HoAl (Pbcm); r²SCAN; interband ε2 (3 eV) 12; interband ε2 (5 eV) 8.0
Sn3TeSeS (P21/m); r²SCAN+SOC (remark: The undoped crystal's own electrons and holes change the coefficient by 10 μV/K or more up to 10¹⁹ per cm³ at 600 K and up to 10¹⁹ at 900 K, and the second set's often at heavier doping and lower temperature too. Those values, of which some even have their sign reversed, hang on the gap, and on giving electrons and holes the same relaxation time. r2SCAN usually makes a gap too narrow. HSE06 gives these bands a gap of 0.54 eV); undoped carriers of each sign (300 K) 6.9e+15 per cm³; undoped carriers of each sign (600 K) 8.4e+17 per cm³; undoped carriers of each sign (900 K) 5.8e+18 per cm³
OsRuAl4 (Pmc21), 1 + 1 superlattice; r²SCAN; density 7.950 g/cm³; mean distance to the nearest neighbour 2.570 Å; lattice constant a 4.155 Å; lattice constant b 7.958 Å; lattice constant c 5.044 Å; mean distance from Ru to its 10 nearest neighbours 2.638 Å
Cs3Na2Br5 (Immm); r²SCAN+rVV10; mean electron effective mass 0.38 m_e